- Cd2Ca3As4 (No. 12): PET-OMat-S (machine-learned potential) lowest optical phonon at the zone centre (negative if imaginary) 48.38 cm⁻¹
- AlMo2C (No. 166): PET-OMat-S (machine-learned potential) lowest optical phonon at the zone centre (negative if imaginary) 138.3 cm⁻¹
- RuIr3O8 (R-3): DFT (PBEsol) lowest optical phonon at the zone centre (negative if imaginary) 190.7 cm⁻¹, resistivity from phonons at 300 K (in the basal plane) 20.21 μΩ cm, resistivity from phonons at 300 K (along c) 25.77 μΩ cm, electron-phonon coupling constant λ 0.322, electrons' mean free path at 300 K 5.270 nm
- Y3MgO (No. 221): DFT (PBEsol) lowest optical phonon at the zone centre (negative if imaginary) 127.6 cm⁻¹
- Al2GaZr (No. 139): PET-OMat-S (machine-learned potential) lowest optical phonon at the zone centre (negative if imaginary) 90.25 cm⁻¹
- bismuthinite (Bi2S3), +3.6% [010]/[100] shear strain: r²SCAN+D3(BJ) lowest optical phonon at the zone centre (negative if imaginary) 18.48 cm⁻¹
- BaYAgSe3 (Cmcm): hybrid DFT (HSE06) lowest optical phonon at the zone centre (negative if imaginary) 44.59 cm⁻¹
- SrCu2Te2 (I4/mmm), -1.2% uniaxial strain along [100]: DFT (r2SCAN) lowest optical phonon at the zone centre (negative if imaginary) 25.82 cm⁻¹
- Ga6AuLa (No. 123), biaxially strained by -1% in the (100) plane: DFT (r2SCAN) lowest optical phonon at the zone centre (negative if imaginary) 48.44 cm⁻¹
- ordered Mo0.5W0.5Si2 (No. 65): PET-MAD-S 1.6 (machine-learned potential) lowest optical phonon at the zone centre (negative if imaginary) 193.5 cm⁻¹
- TaHfScO6 (No. 102): r²SCAN+D3(BJ)-ATM lowest optical phonon at the zone centre (negative if imaginary) 64.41 cm⁻¹, mean electronic relative permittivity 4.667, long-wavelength refractive index (mean over directions) 2.160, birefringence (extraordinary less ordinary index) 0.118
- TaSiC2 (No. 186): SevenNet-l3i5 (machine-learned potential) lowest optical phonon at the zone centre (negative if imaginary) 53.91 cm⁻¹
- NbSnAsO6 (No. 149): SOGGA lowest optical phonon at the zone centre (negative if imaginary) -121.1 cm⁻¹
- GeMoCSn (No. 115): DFT (PBEsol) lowest optical phonon at the zone centre (negative if imaginary) -26.84 cm⁻¹
- Ir2Hg5 (C2/m), on the lattice of Ir2Ag5: DFT (PBEsol) lowest optical phonon at the zone centre (negative if imaginary) 67.27 cm⁻¹
- AlBP2 (No. 115): DFT (PBEsol) lowest optical phonon at the zone centre (negative if imaginary) 179.6 cm⁻¹